Calculated properties

* AgTeS (P1): r²SCAN+rVV10 formation energy 0.03 eV/atom
* Sn on β-Ga₂O₃(-201): DFT-r2SCAN interface energy 0.95 J/m²